Simulation summary

Within MACE-MPA-0 (machine-learned potential), Cu2AlGaO4 (P-6m2) is found to have a unit-cell volume of 173.8 Å³, a number of formula units Z of 2 and a volume per atom of 10.86 Å³.

Within LDA, ZrTe (#187) is found to have a unit-cell volume of 46.22 Å³, a number of formula units Z of 1 and a volume per atom of 23.11 Å³.

Within r2SCAN+D4, ZrSiO4 (#166) is found to have a unit-cell volume (hexagonal axes) of 702.4 Å³ and a number of atoms in the cell of 36.

Nb4C3 (R-3m) was studied in PBE, where its unit-cell volume (hexagonal axes) equals 263.1 Å³ and its number of atoms in the cell equals 21.

Within PBE, Pb2Al3I13 (R32) is found to have a unit-cell volume (hexagonal axes) of 4568 Å³ and a number of formula units Z of 3.

Within SevenNet-l3i5 (machine-learned potential), SbTaO4 (Cmmm) is found to have a unit-cell volume of 166.9 Å³ and a number of atoms in the cell of 12.

Within MACE-MPA-0 (machine-learned potential), PtPd2NiGe2 (#115) is found to have a unit-cell volume of 90.19 Å³ and a number of atoms in the cell of 6.

Within rVV10, B2 CsI is found to have a unit-cell volume (Z = 1) of 93.88 Å³.

Within r2SCAN, NbWAl6 (#123) is found to have a unit-cell volume of 122.5 Å³ and a number of atoms in the cell of 8.

Within LDA, B2 MgY is found to have a unit-cell volume (2 atoms) of 50.85 Å³.

TiCuSi (#62) was studied in PBE, where its unit-cell volume (Z = 4) equals 166.4 Å³ and its volume per atom equals 13.87 Å³.

TaInS2 (#187) was studied in PBEsol, where its unit-cell volume equals 80.91 Å³, its number of atoms in the cell equals 4 and its volume per atom equals 20.23 Å³.

Zr3TiSb2 (#115) was studied in PBEsol, where its unit-cell volume (6 atoms) equals 125.6 Å³.

Within PET-OMAD-S (machine-learned potential), SrSnTe2 (Cm) is found to have a unit-cell volume (8 atoms) of 272.3 Å³.

Within OFR2, V7Rh (#139) is found to have a unit-cell volume (16 atoms) of 208.4 Å³.

ZrSnO4 (Cmmm) was studied in r2SCAN, where its unit-cell volume equals 150.2 Å³ and its number of formula units Z equals 2.